{"compound": "ordered W₀.₅Mo₀.₅SSe", "space_group": "P3m1, #156", "method": "PET-MAD-S 1.6+D3(BJ) (machine-learned potential)", "cell volume V [Å³]": 230.4, "number of atoms in the cell": 12, "volume per atom [Å³]": 19.20}
{"compound": "Fe₅IrPt₂", "space_group": "I4/mmm, #139", "method": "DFT-r2SCAN", "cell volume V [Å³]": 215.7, "number of atoms in the cell": 16}